Simulation summary

Compound	Space group	Case	Functional	Remark	ΔEf [eV/atom]	expt.
Ti4As4TeSe3	C2	-	PET-MAD-S 1.6 (machine-learned potential)	-	-0.9	-
C15 ScAl2	-	-	SCAN	-	-0.5	formation enthalpy = -141.6 kJ/mol (reaction calorimetry)
La3PdGe3	C2/m	-	r2SCAN meta-GGA	-	-1.0	-
Be3PdTe4	P-4m2	-	r²SCAN+rVV10	-	-0.4	-
Ba2Pt4Ge3Sb	P-4m2	-	r2SCAN meta-GGA	-	-0.8	-
FeVO3	R-3	-	r²SCAN+U	-	-2.1	-
Sn6AsSe3S2	C2/m	-	r²SCAN+rVV10	-	-0.4	-
MgZrRuPt	F-43m	-	r2SCAN meta-GGA	-	-0.8	-
CsFe4Te4	Cmmm	-	r2SCAN meta-GGA	-	-0.4	-
α-zinc pyrovanadate	-	-	r²SCAN+rVV10	-	-2.3	-
BaMgPd2Ag2	P-3m1	-	rSCAN	doubtful: it includes the strain energy of another functional's geometry	-0.3	-
V4Cr3Ni	Pmmm	-	r2SCAN meta-GGA	-	0.0	-
Ga5PAsSb3	R3m	-	DFT (PBEsol)	-	-0.2	-
Hg3Te2IBr	C2/m	-	r²SCAN+rVV10	-	-0.3	-
RhAu2Zn	P4/mmm	-	r2SCAN meta-GGA	-	-0.1	-
Pd0.5Pt0.5Te2	P-3m1	random substitutional alloy	r²SCAN+rVV10	-	-0.4	-